DFT results

Within DFT-r2SCAN, Nb3S4 (P63/m) is found to have an orientation-averaged linear CTE (100 K) of 4.2 ppm/°C, an orientation-averaged linear CTE (200 K) of 7.1 ppm/°C, an orientation-averaged linear CTE (300 K) of 8.2 ppm/°C, an orientation-averaged linear CTE (400 K) of 8.6 ppm/°C, an orientation-averaged linear CTE (500 K) of 8.9 ppm/°C and an orientation-averaged linear CTE (700 K) of 9.2 ppm/°C.
HgBi2 (#164) was studied in r2SCAN+rVV10, where its mean Hg on-site force constant equals 31 N/m and its mean Bi on-site force constant equals 68 N/m.
La2ScHfP4 (#10) was studied in DFT-r2SCAN, where its Hf quadrupolar coupling constant C_Q (absolute value) equals 224 MHz and its max. NQR freq. (Hf) equals 44.0 MHz.
Within r2SCAN+rVV10, Al2Te5 (C2/c) is found to have an energy barrier for interlayer sliding of 0.47 meV/Å^2 and a sliding energy barrier (higher value if there are two interlayer gaps) of 0.47 meV/Å^2.
TaIr (P4/mmm) was studied in vdW-DF3-opt1, where its lowest zone-center optical phonon frequency (negative if imaginary) equals 122.5 cm^-1.
Lu6CdSnO12 (R3) was studied in DFT-HSE06, where its formation enthalpy equals -3.08 eV/atom.
ScTa3N6 (#206) was studied in DFT-r2SCAN, where its magnetic moment per atom equals 0.00 μ_B/atom.
The (401) surface of Sc3Ga2Al6Ge (C2/m) was studied in DFT-r2SCAN, where its surface energy γ equals 1.00 J/m².
Within DFT-r2SCAN, Sc3FeAl3Ge2 (#189) is found to have a V_zz(Sc) of 1.14 ×10²¹ V/m², a (V_xx − V_yy)/V_zz at the Sc site of 0.95, a Sc quadrupolar coupling constant C_Q (absolute value) of 6.09 MHz, a max. NQR freq. (Sc) of 1.18 MHz, a V_zz(Fe) of -1.05 ×10²¹ V/m² and a (V_xx − V_yy)/V_zz at the Fe site of 0.00.
Within DFT-r2SCAN, FeNi6Zn (P4/mmm) (remark: metallic, and in good metals electrons carry most of the heat) is found to have a B/G ratio of 2.13, a longitudinal speed of sound of 6.02 km/s, a shear wave velocity of 3.23 km/s, a mean acoustic wave velocity of 3.61 km/s, a T_D of 484 K and a minimum phonon thermal conductivity of 1.4 W/m-K.
C24H30Cl2N2O6 (#2) was studied in r2SCAN+rVV10, where its V/N equals 9.3 Å³ per atom.
CsHSi2O5 (#62) was studied in DFT-r2SCAN, where its r2SCAN band gap before spin-orbit correction equals 5.53 eV.